DFT results

DFT-r2SCAN gives orthorhombic ScMoSi (space group Pnma, no. 62) an ε2 at 3 eV excluding the intraband (Drude) term of 18 and an ε2 at 5 eV excluding the intraband (Drude) term of 8.0.
r²SCAN+rVV10 predicts that As2Te3(201) deposited on Ca2ZnN2(001) has a separation work of 0.48 J/m², a d_min (film–substrate) of 2.84 Å and a dipole potential step across the interface of 2.09 eV.
DFT-r2SCAN predicts that trigonal Sc3As2P (space group P-3m1, no. 164) has an average volume per atom of 19.9 Å3/atom.
DFT-r2SCAN gives monoclinic Pt5S4 (space group P21/c, no. 14) an elastic modulus c11 of 287 GPa, an elastic modulus c12 of 155 GPa, an elastic modulus c13 of 97.3 GPa, an elastic modulus c22 of 209 GPa, an elastic modulus c23 of 124 GPa and an elastic modulus c33 of 237 GPa.
DFT-r2SCAN predicts that tetragonal Ba2Pd4CuGe3 (space group P-4m2, no. 115) has a small-sphere absorption in water over the 400–700 nm range of 28 μm²/μm³ and a small-sphere absorption in water over the 700–1350 nm range of 7.0 μm²/μm³.
r²SCAN with spin–orbit coupling gives orthorhombic AgB3O5 (space group Pna21, no. 33) a r2SCAN gap with SOC of 2.66 eV.
r²SCAN+D3(BJ)-ATM gives monoclinic La2Hf2O7 (lanthanum hafnate) (space group C2/m, no. 12) (remark: without LO-TO splitting) an ω_max(Γ) of 802 cm-1. In the lab, La2Hf2O7 (pyrochlore, Fd-3m) shows a highest zone-centre phonon of 755 cm⁻¹ (powder, highest Raman-active mode, F2g, Raman spectroscopy).
DFT-r2SCAN gives rhombohedral ordered Mg0.75Zn0.25O (space group R-3m, no. 166) a nearest-neighbour bond length d(Mg–O) of 2.09 Å and a nearest-neighbour bond length d(Zn–O) of 2.13 Å.
DFT-r2SCAN gives Hf3Zr3AlSb2 (space group P-62m) a ρλ along the worst axis of 86.7 ×10⁻¹⁶ Ω m².
r²SCAN+U gives ScCr3O9 (space group Cc) an average volume per atom of 16.0 Å3/atom.
BLYP gives orthorhombic FeCo2PtNi4 (space group Pmmm, no. 47) (remark: doubtful: it includes the strain energy of another functional's geometry) a ΔHf of -0.02 eV per atom.
DFT-r2SCAN gives tetragonal Ba5Si3F (space group I4/mcm, no. 140) a mean imaginary part of the interband dielectric function from 800 to 2500 nm of 5.6.
r²SCAN+rVV10 predicts that monoclinic C10H20ClNO3 (space group Cc, no. 9) has a computed electronic band gap of 5.54 eV.
DFT-r2SCAN gives orthorhombic Ba6Ag3O (space group Cmc21, no. 36) a ρλ along the worst axis of 58.6 ×10⁻¹⁶ Ω m².
DFT-r2SCAN gives hexagonal Hf9V4S (space group P63/mmc, no. 194) a Hf 5d orbital occupancy per atom of 3.1, a centroid of the occupied Hf 5d PDOS (EF = 0) of -1.54 eV, a V 3d orbital occupancy per atom of 3.9, a centroid of the occupied V 3d PDOS (EF = 0) of -1.03 eV, a S 3p orbital occupancy per atom of 4.5 and a centroid of the occupied S 3p PDOS (EF = 0) of -6.15 eV.
DFT-HSE06 gives Ag on Ta's site in Ag3TaS4 (space group P-43m) (remark: further charges may be stable) a trap level Et − Ev (2-/3-) of 2.53 eV and a trap depth Ec − Et (2-/3-) of 0.25 eV.